PET-OMAD-S (machine-learned potential) gives RuTiZrHfN4 in P2/m a unit cell volume of 83.58 Å³ and a number of formula units Z of 1.
r²SCAN predicts that Pt3B in P63/mcm has a unit cell volume of 217.3 Å³ and a number of atoms in the cell of 16.
rev-vdW-DF2 predicts that SnH4 in I-43m has a unit cell volume (10 atoms) of 172.0 Å³ and a volume per atom of 17.20 Å³.
r2SCAN+D3(BJ) predicts that ZrSiTe in P4/nmm has a unit cell volume of 134.0 Å³ and a number of formula units Z of 2.
r²SCAN gives AlCo2 in P-3m1 a unit cell volume of 68.76 Å³ and a number of formula units Z of 2.
optB88-vdW gives BiLi2CsBr6 in R-3 a unit cell volume (hexagonal axes) of 1055 Å³ and a number of formula units Z of 3.
r²SCAN gives CuScOSe in R-3m a unit cell volume (hexagonal axes, Z = 6) of 357.5 Å³.
SevenNet-l3i5 (machine-learned potential) predicts that La3Ag2NiGa2Sn in Amm2 has a unit cell volume (18 atoms) of 433.1 Å³.
HSE gives yavapaiite-type BaGeP2O8 in C2/m a unit cell volume (Z = 2) of 315.5 Å³ and a volume per atom of 13.14 Å³.
PET-OMAD-S (machine-learned potential) gives In2GaAs2Sb in P3m1 a unit cell volume of 170.8 Å³ and a number of formula units Z of 1.
PET-OMat-S (machine-learned potential) predicts that AgNiRhRu in Cmm2 has a unit cell volume (Z = 2) of 114.8 Å³.
GGA-PBE gives MoWN2 in P6_3/mmc a unit cell volume of 81.30 Å³ and a number of formula units Z of 2.
GGA-PBE predicts that TaMn4Al8 in I4/mmm has a unit cell volume (Z = 2) of 361.8 Å³ and a volume per atom of 13.92 Å³.
r²SCAN predicts that orthorhombic Pr2SiO4Te has a unit cell volume of 525.4 Å³, a number of formula units Z of 4 and a volume per atom of 16.42 Å³.
r²SCAN gives Co4Fe2Ge2C in I4/mmm a unit cell volume of 198.9 Å³, a number of formula units Z of 2 and a volume per atom of 11.05 Å³.
r²SCAN predicts that Na2K in Imma has a unit cell volume (Z = 4) of 610.7 Å³ and a volume per atom of 50.89 Å³.
r²SCAN predicts that Fe6GeSi in P-6m2 has a unit cell volume of 94.64 Å³ and a number of formula units Z of 1.
PBE+D3(BJ) gives WMoP2I2 in P-6m2 a unit cell volume of 116.6 Å³ and a number of atoms in the cell of 6.
SOGGA predicts that V2ZnCa3O8 in R-3m has a unit cell volume (hexagonal axes) of 520.7 Å³, a number of atoms in the cell of 42 and a volume per atom of 12.40 Å³.
GGA-PBE gives Sn2GeSiO8 in C2 a unit cell volume of 421.8 Å³, a number of formula units Z of 2 and a volume per atom of 17.58 Å³.
HSE predicts that ZnAgBa4 in P4/mmm has a unit cell volume of 269.2 Å³, a number of atoms in the cell of 6 and a volume per atom of 44.86 Å³.
Stillinger-Weber (force field) predicts that Zn4Hg2S5Se in R3m has a unit cell volume (hexagonal axes, 36 atoms) of 791.0 Å³.
PET-OMat-S (machine-learned potential) predicts that Al3CuPd2 in P-3m1 has a unit cell volume of 84.84 Å³ and a number of formula units Z of 1.
mBEEF gives Mg6Ba6As5PH6 in P31m a unit cell volume (Z = 1) of 544.2 Å³.